Within GGA-PBEsol, Zn7Cu in Fmmm (-1.5% biaxial strain in the (010) plane) (remark: doubtful) is found to have an energy relative to the unstrained cell of 2.500 meV/atom.
Within r2SCAN+rVV10, rhombohedral B3N2As in R32 (biaxially strained by -2.25% in the (0001) plane, cell otherwise fixed) is found to have an energy relative to the unstrained cell of 17.12 meV/atom and a mean in-plane stress, positive in tension of -9.708 GPa.
monoclinic ordered ZnInAsSe0.5S0.5 in Pm (under +1.12% shear between [100] and [010]) was studied in GGA-PBEsol, where its energy relative to the unstrained cell equals 0.143 meV/atom and its shear stress equals 0.169 GPa.
Within SevenNet-l3i5+D3(BJ) (machine-learned potential), rhombohedral gallium aluminum phosphide (Ga2Al5P7) in R3m (-1% [11-20] uniaxial strain) is found to have an energy relative to the unstrained cell of 0.709 meV/atom and a uniaxial stress, positive in tension of -1.145 GPa.